Simulation summary

Compound	Symmetry	System	Method	Longest distance from O to its first shell of neighbours [Å]	Change in volume [%]
Sb7O5F11	C2	under 5 GPa pressure	GGA-PBEsol	2.228	-10.08